Calculated properties

Sc2Co (110) surface in I4/mcm, outermost layer Sc, subsurface 2 Co
functional: r2SCAN
E_vac − EF: 3.14 eV

Sc2TiPt3 in P4/mmm, (213) surface
functional: r2SCAN
E_vac − EF: 3.59 eV